PBE+U gives Mn2AlO3F in Pnma a unit cell volume of 370.2 Å³ and a number of atoms in the cell of 28. PBE+D3(BJ) gives K2NaCl3 in I4/mmm a conventional cell volume of 335.4 Å³, a number of atoms in the cell of 12 and a volume per atom of 27.95 Å³. SevenNet-0 (machine-learned potential) gives Hf2Ti2N3 in C2/m a unit cell volume (14 atoms) of 170.6 Å³ and a volume per atom of 12.18 Å³. r2SCAN gives Zn2SiO4 (zinc silicate) in Pnma a volume of the conventional unit cell of 295.1 Å³, a number of atoms in the cell of 28 and a volume per atom of 10.54 Å³. PET-MAD-S 1.6 (machine-learned potential) gives HfIr6Sn in Amm2 a conventional cell volume of 738.5 Å³, a number of atoms in the cell of 48 and a volume per atom of 15.38 Å³. MACE-MPA-0+D3(BJ) (machine-learned potential) predicts that Mg2Zn3S2O3 in P1 has a cell volume V (10 atoms) of 147.7 Å³. r2SCAN predicts that VMn2CoSb2 in P-4m2 has a cell volume V of 106.8 Å³ and a number of atoms in the cell of 6. HSE06 predicts that Ge7Si in R3m has a volume of the conventional unit cell (hexagonal axes) of 541.3 Å³ and a number of formula units Z of 3. r2SCAN predicts that wurtzite-derived Zn3WN4 has a volume of the conventional unit cell of 194.9 Å³, a number of atoms in the cell of 16 and a volume per atom of 12.18 Å³. optB88-vdW gives ZrTaSiGe in Pmmm a unit cell volume (8 atoms) of 142.2 Å³. PBEsol predicts that ordered Ta0.5Nb1.5AsN in Pmm2 has a unit-cell volume (8 atoms) of 111.0 Å³ and a volume per atom of 13.88 Å³. r2SCAN gives Ti2MnAl in P4/mmm a unit-cell volume of 57.88 Å³ and a number of formula units Z of 1. r2SCAN+rVV10 gives HfSnMoTe6 in P1 a cell volume V of 2177 Å³, a number of formula units Z of 8 and a volume per atom of 30.23 Å³. HSE06 predicts that CaGdLi2Pb2 in C2/m has a cell volume V of 305.2 Å³ and a number of formula units Z of 2. r2SCAN+rVV10 gives GeSb2O7 in P-4m2 a unit-cell volume (10 atoms) of 114.1 Å³. PET-OMAD-S (machine-learned potential) gives HfNbC2 in Pmmn a volume of the conventional unit cell of 92.58 Å³ and a number of atoms in the cell of 8.